Computed values

Q: What does PET-MAD-S 1.6+D3(BJ) (machine-learned potential) give for C6HBr2N3O6 (C2)?
A: The conventional cell volume is 503.7 Å³ and the number of atoms in the cell is 36.

Task: estimate the vdW-DF3-opt1 result for Ru3Cu3NbTa2Ti3 (Cmm2, orthorhombic).
Answer: conventional cell volume (Z = 2) 350.0 Å³